Calculated properties

LuInO3 (space group Ibca, orthorhombic), temperature: 300 by Boltzmann equation in r2SCAN -> κl,avg at room temperature (r²SCAN) 10.4 W/m-K, lattice contribution to the thermal conductivity along the least conducting axis at room temperature, calculated by solving the BTE with the r²SCAN functional 9.72 W/m-K, κph anisotropy ratio (max/min, 300 K, r2SCAN-BTE) 1.13, r2SCAN BTE mode-averaged phonon linewidth normalized by frequency at room temperature 1.74 %, proportion of κL due to wave-like phonon tunnelling at room temperature (Boltzmann equation, r2SCAN) 6.25 %
MoBO3 (space group R-3c, rhombohedral), temperature: 300 by Boltzmann equation in r2SCAN (remark: without scattering by spins) -> κl,avg at room temperature (r²SCAN) 33.0 W/m-K, lattice contribution to the thermal conductivity along the least conducting axis at room temperature, calculated by solving the BTE with the r²SCAN functional 30.62 W/m-K, κph anisotropy ratio (max/min, 300 K, r2SCAN-BTE) 1.12
Mg2Ge3O8 (space group P6_3mc, hexagonal), temperature: 300 by Boltzmann equation in r2SCAN -> κl,avg at room temperature (r²SCAN) 13.3 W/m-K, lattice contribution to the thermal conductivity along the least conducting axis at room temperature, calculated by solving the BTE with the r²SCAN functional 9.31 W/m-K, κph anisotropy ratio (max/min, 300 K, r2SCAN-BTE) 1.65, r2SCAN BTE mode-averaged phonon linewidth normalized by frequency at room temperature 1.30 %, proportion of κL due to wave-like phonon tunnelling at room temperature (Boltzmann equation, r2SCAN) 4.00 %